DFT results

SevenNet-l3i5 (machine-learned potential) gives ordered Mg₀.₂Hg₀.₈Se₀.₄Te₀.₆ (I4̄m2) a B_0 of 37 GPa.